Within HSEsol, ScCuS2 (P3m1, #156) is found to have a volume of the unit cell of 71.16 Å³ and a number of formula units Z of 1.
Within r2SCAN, double perovskite YBa2SbO6 is found to have a unit cell volume (Z = 4) of 600.0 Å³.
Within r2SCAN, Ta4CN (C2/m, #12) is found to have a volume of the unit cell of 162.9 Å³ and a number of formula units Z of 2.
Within CHGNet 0.3.0 (machine-learned potential), Cd3Mg2Te5 (I-4m2, #119) is found to have a cell volume of 709.4 Å³, a number of formula units Z of 2 and a volume per atom of 35.47 Å³.
Within PBEsol, CoRu3NbHf3 (Amm2, #38) is found to have a unit-cell volume (16 atoms) of 254.1 Å³.
TaLaBa2O6 (C2/m, #12) was studied in CHGNet 0.3.0 (machine-learned potential), where its volume of the unit cell (20 atoms) equals 332.0 Å³ and its volume per atom equals 16.60 Å³.
PbCoLaGeSi (Imm2, #44) was studied in AM05, where its unit cell volume (Z = 2) equals 199.5 Å³ and its volume per atom equals 19.95 Å³.
Within rev-vdW-DF2, CaNi2Sb2O4Se2 (I4/mmm) is found to have a unit cell volume (Z = 2) of 361.7 Å³.
Within r2SCAN, HfAsN (Cmcm, #63) is found to have a unit cell volume (Z = 4) of 219.0 Å³ and a volume per atom of 18.25 Å³.
Within HSE03, Ni7Nb6 μ phase is found to have a conventional cell volume (hexagonal axes) of 531.0 Å³ and a number of formula units Z of 3.
Within PBEsol, GaSc3N4 (Pmmm, #47) is found to have a unit cell volume of 86.13 Å³ and a number of formula units Z of 1.
Within PBEsol, Ir2RuSi6 (I4/mmm, #139) is found to have a conventional cell volume (Z = 2) of 273.0 Å³ and a volume per atom of 15.17 Å³.